Computed values

formula & space group & case & theory & maximum PF/τ at 300 K [×10¹⁰ W/(m K² s)] & maximum PF/τ at 600 K [×10¹⁰ W/(m K² s)] & maximum PF/τ at 900 K [×10¹⁰ W/(m K² s)] \\
\hline
cubic ordered Mg$_{0.75}$Cd$_{0.25}$Se & P$\bar{4}$3m, no. 215 & hole carriers & r2SCAN + SOC & 11 & 35 & 56 \\